Calculated properties

crystal	method	E − E_initial [eV]
Si: silicon with 2 Pd and 1 H added, in charge state −1, structure b8afb2	PBEsol	-0.63
Al2O3: α-Al2O3 with 1 C and 2 H added, structure 1d39ac	PBEsol	-6.99
HfO2: polar orthorhombic HfO2 with 1 Si, 1 Y and 1 H added, and 2 Hf removed, structure bb7f8a	PBEsol	0.70